Calculated properties

| Compound | Symmetry | System | Functional | Result |
|---|---|---|---|---|
| SrPtBi3 | Pmn2_1 | - | r2SCAN+rVV10 | mean Bader charge (Sr) 1.41 e; mean Bader charge (Pt) -1.04 e; mean Bader charge (Bi) -0.12 e |
| Sc4RhZnGa2 | R-3m | neutral Ga-on-Rh antisite, 32-atom cell, from the pure elements | DFT (r2SCAN) | formation energy 0.65 eV |